DFT results

When tetragonal TiNb2Ru3 in P4/mmm, no. 123 is calculated with MS0, the N(E) within ~0.2 eV of E_F is 0.950 states/eV per atom.

We ran DFT (PBEsol) on tetragonal Mg2YAg3 in P4/mmm, no. 123 and found that its N(E) within ~0.2 eV of E_F is 0.523 states/eV per atom, its Hill-averaged shear modulus G_H is 32.46 GPa, its Young's modulus (Voigt–Reuss–Hill average) is 84.42 GPa, its elastic stiffness coefficient c11 is 93.23 GPa, its elastic stiffness coefficient c12 is 55.33 GPa and its elastic stiffness coefficient c13 is 58.66 GPa.

We ran SCAN+rVV10 on Nb3W5 in Cmmm and found that its N(E) within ~0.2 eV of E_F is 0.448 states/eV per atom.

When orthorhombic MoN in Pnma, no. 62 (-2.4% uniaxial strain along [001], other dimensions held) is calculated with MGGAC, the N(E) within ~0.2 eV of E_F is 0.366 states/eV per atom.